delafossite CuInO$_2$ in R$\bar{3}$m, no. 166, point defect Sn$_\text{In}$, at the chemical potential limit most favorable to the defect; r²SCAN with HSE06 band edges; formation energy with Fermi level in mid gap: 0.39 eV
C$_{10}$H$_8$CdN$_2$O$_4$S in P$\bar{4}$2$_1$m, no. 113; DFT-HSE06; calculated least direct gap: 3.40 eV; calculated band gap with spin-orbit coupling: 3.40 eV
AgSn$_2$SeS$_3$ in R$\bar{3}$m, no. 166; r²SCAN+rVV10; unscreened plasma energy of free electrons: 2.60 eV; lowest plasmon: 0.91 eV; width of clear window above plasmon: 0.76 eV; sunlight absorbed by an opaque piece: 71 %; daylight through a 10 nm film: 58 %; width of hyperbolic range: 0.00 eV
Ca$_2$PdAu in Cmmm, no. 65; vdW-DF3-opt1; density of states within about 0.4 eV of the Fermi level: 0.448 states/eV per atom